Calculated properties

formula; space group; method; result
Ti6Si2B; P-62m; DFT-r2SCAN; "interband contribution to ε_2 at 3 eV 21; interband contribution to ε_2 at 5 eV 7.7"
SrPdO2; Cmme; DFT-r2SCAN; "interband contribution to ε_2 at 0.5 eV 41; interband contribution to ε_2 at 0.75 eV 7.8; interband contribution to ε_2 at 1 eV 3.2; interband contribution to ε_2 at 1.25 eV 3.5; interband contribution to ε_2 at 1.5 eV 4.4; interband contribution to ε_2 at 2 eV 2.6"
As4Te3; R-3m; r²SCAN+rVV10; "interband contribution to ε_2 at 3 eV 14; interband contribution to ε_2 at 5 eV 3.5"
Sc6Ni5Pt; Cmmm; DFT-r2SCAN; "interband contribution to ε_2 at 3 eV 10; interband contribution to ε_2 at 5 eV 11"
CaLaMg2; P4/mmm; DFT-r2SCAN; "interband contribution to ε_2 at 3 eV 7.9; interband contribution to ε_2 at 5 eV 4.0"
VMnFe6; Pm-3; DFT-r2SCAN; "interband contribution to ε_2 at 0.5 eV 44; interband contribution to ε_2 at 0.75 eV 36; interband contribution to ε_2 at 1 eV 37; interband contribution to ε_2 at 1.25 eV 37; interband contribution to ε_2 at 1.5 eV 43; interband contribution to ε_2 at 2 eV 30"
MnNiRuAl; F-43m; DFT-r2SCAN; "interband contribution to ε_2 at 0.5 eV 33; interband contribution to ε_2 at 0.75 eV 36; interband contribution to ε_2 at 1 eV 26; interband contribution to ε_2 at 1.25 eV 22; interband contribution to ε_2 at 1.5 eV 33; interband contribution to ε_2 at 2 eV 29"
ScPd7Ge2; I4/mmm; DFT-r2SCAN; "interband contribution to ε_2 at 3 eV 13; interband contribution to ε_2 at 5 eV 7.1"
CaRu2GeP; I4mm; DFT-r2SCAN; "interband contribution to ε_2 at 0.5 eV 23; interband contribution to ε_2 at 0.75 eV 14; interband contribution to ε_2 at 1 eV 15; interband contribution to ε_2 at 1.25 eV 14; interband contribution to ε_2 at 1.5 eV 12; interband contribution to ε_2 at 2 eV 16"
ZrPtAuIn; F-43m; DFT-r2SCAN; "interband contribution to ε_2 at 3 eV 12; interband contribution to ε_2 at 5 eV 13"
Ba3Ca2Au4Zn2; P-3m1; DFT-r2SCAN; "interband contribution to ε_2 at 3 eV 2.7; interband contribution to ε_2 at 5 eV 5.9"
Sr2YHfAs4; P2/m; r²SCAN+rVV10; "interband contribution to ε_2 at 0.5 eV 14; interband contribution to ε_2 at 0.75 eV 16; interband contribution to ε_2 at 1 eV 7.9; interband contribution to ε_2 at 1.25 eV 12; interband contribution to ε_2 at 1.5 eV 11; interband contribution to ε_2 at 2 eV 8.8"
NiAuSn; F-43m; DFT-r2SCAN; "interband contribution to ε_2 at 0.5 eV 36; interband contribution to ε_2 at 0.75 eV 25; interband contribution to ε_2 at 1 eV 8.6; interband contribution to ε_2 at 1.25 eV 7.0; interband contribution to ε_2 at 1.5 eV 13; interband contribution to ε_2 at 2 eV 13"
Sc3GaO; Cmcm; DFT-r2SCAN; "interband contribution to ε_2 at 0.5 eV 31; interband contribution to ε_2 at 0.75 eV 23; interband contribution to ε_2 at 1 eV 19; interband contribution to ε_2 at 1.25 eV 16; interband contribution to ε_2 at 1.5 eV 15; interband contribution to ε_2 at 2 eV 13"
MgRhZn; Imma; DFT-r2SCAN; "interband contribution to ε_2 at 0.5 eV 47; interband contribution to ε_2 at 0.75 eV 37; interband contribution to ε_2 at 1 eV 27; interband contribution to ε_2 at 1.25 eV 18; interband contribution to ε_2 at 1.5 eV 16; interband contribution to ε_2 at 2 eV 12"
La2Ru2In; Immm; DFT-r2SCAN; "interband contribution to ε_2 at 0.5 eV 45; interband contribution to ε_2 at 0.75 eV 38; interband contribution to ε_2 at 1 eV 35; interband contribution to ε_2 at 1.25 eV 32; interband contribution to ε_2 at 1.5 eV 26; interband contribution to ε_2 at 2 eV 21"
TiNi6Pd; P4/mmm; DFT-r2SCAN; "interband contribution to ε_2 at 0.5 eV 88; interband contribution to ε_2 at 0.75 eV 59; interband contribution to ε_2 at 1 eV 40; interband contribution to ε_2 at 1.25 eV 43; interband contribution to ε_2 at 1.5 eV 49; interband contribution to ε_2 at 2 eV 32"
Sc4SiS2; Cmcm; DFT-r2SCAN; "interband contribution to ε_2 at 0.5 eV 51; interband contribution to ε_2 at 0.75 eV 36; interband contribution to ε_2 at 1 eV 23; interband contribution to ε_2 at 1.25 eV 15; interband contribution to ε_2 at 1.5 eV 12; interband contribution to ε_2 at 2 eV 11"
Sr2Cu4GeSb3; P-4m2; DFT-r2SCAN; "interband contribution to ε_2 at 3 eV 16; interband contribution to ε_2 at 5 eV 7.3"
HfFeNiAl; F-43m; DFT-r2SCAN; "interband contribution to ε_2 at 0.5 eV 53; interband contribution to ε_2 at 0.75 eV 38; interband contribution to ε_2 at 1 eV 25; interband contribution to ε_2 at 1.25 eV 21; interband contribution to ε_2 at 1.5 eV 17; interband contribution to ε_2 at 2 eV 17"
SrRhGa6; P4/mmm; DFT-r2SCAN; "interband contribution to ε_2 at 3 eV 13; interband contribution to ε_2 at 5 eV 7.1"
CaYAg6; Pm-3; DFT-r2SCAN; "interband contribution to ε_2 at 3 eV 9.6; interband contribution to ε_2 at 5 eV 3.4"
ScCuSi; P63mc; DFT-r2SCAN; "interband contribution to ε_2 at 0.5 eV 1.3; interband contribution to ε_2 at 0.75 eV 9.4; interband contribution to ε_2 at 1 eV 19; interband contribution to ε_2 at 1.25 eV 16; interband contribution to ε_2 at 1.5 eV 15; interband contribution to ε_2 at 2 eV 38"
FeCoNiIr; Pmmm; DFT-r2SCAN; "interband contribution to ε_2 at 3 eV 20; interband contribution to ε_2 at 5 eV 6.1"